With DFT (PBEsol), we obtain for Ag1 Rh2 Y3 (P4/mmm, no. 123) (biaxially strained by +1.5% in the (001) plane, cell otherwise fixed) a lowest Γ-point phonon frequency excluding acoustic modes (imaginary reported as negative) of 54.74 cm-1.
Calculations on Cu2 Mn1 S1 Se3 Sn1 (Cm, no. 8) with r2SCAN meta-GGA yield a bulk modulus B of 63 GPa.
With r2SCAN+rVV10, we obtain for Pb(001)/LiNbO₃(112̄0) (remark: this method failed a lab check: a work of adhesion's change between two substrates) an interfacial cleavage energy of 0.370 J/m², a work of adhesion (capped at twice the metal surface energy) of 0.366 J/m² and a contact angle θ of 102 degrees.
With DD-RSH-CAM, we obtain for F on the O site in Ba₅V₃O₁₂F apatite (Wyckoff position 12i (0.09, 0.35, 0.58)) a transition level ε(0/1+) measured from the VBM of 3.97 eV and a transition level ε(0/1+) measured down from the CBM of 3.95 eV.
With r2SCAN meta-GGA, we obtain for Al1 Ca2 La1 O1 (P4/mmm, no. 123) a main component Vzz of the EFG tensor at Ca of -2.45 ×10²¹ V/m², a quadrupole asymmetry parameter for calcium of 0.43, a magnitude of e²qQ/h at the Ca site of 2.42 MHz, a Ca NQR frequency ν_NQR (highest line) of 0.508 MHz, a main component Vzz of the EFG tensor at La of -3.77 ×10²¹ V/m² and a quadrupole asymmetry parameter for lanthanum of 0.00.
With HSEsol, we obtain for Ba12 Be1 Mn23 P24 (I222, no. 23) a computed E_gap of 0.8 eV.
Calculations on Ag3 K1 O2 (Ibam, no. 72) with HSE06 hybrid DFT yield a computed E_gap of 1.8 eV.
With r2SCAN meta-GGA, we obtain for La2MgNi3Ge4 (P-4m2) a magnitude of e²qQ/h at the Mg site of 2.35 MHz and a Mg NQR frequency ν_NQR (highest line) of 0.706 MHz.